- MgLi2Br4 (Cmmm, No. 65): WC volume of the conventional unit cell 325.3 Å³, number of formula units Z 2